Computed values

compound & space group & method & remark & lowest ω$_{opt}$(Γ) (< 0 if imaginary) [1/cm] \\
\hline
AlNb$_{2}$C MAX phase & - & DFT-PBEsol & - & 84.43 \\
Sc$_{3}$MgN & Pm$\bar{3}$m, No. 221 & PET-OMat-S (machine-learned potential) & - & 189.5 \\
Si3GeSn2 & I-4m2 & DFT (LDA) & - & 63.67 \\
NiPSiO & Pmc2$_{1}$, No. 26 & PET-OMat-S (machine-learned potential) & doubtful: it relaxed to a cell whose proportions differ from the given one's by over 8% & -83.09 \\